DFT results

| formula | space group | method | remark | ΔE_mix vs. C2/m Hf2TiS2Se4 and C2/m Zr2TiS2Se4 [meV atom⁻¹] |
|---|---|---|---|---|
| HfZrTiS2Se4 | Cm, no. 8 | optPBE-vdW | doubtful: the cell and its end members may not have kept one structure | 0.081 |